DFT results

In2TeSe in R3m by PET-OMAD-S+D3(BJ) (machine-learned potential) → cell volume (hexagonal axes, 12 atoms) 358.5 Å³, volume per atom 29.87 Å³